Simulation summary

Task: estimate the HSE06 result for FeO (C2/c).
Answer: calculated band gap 2.3 eV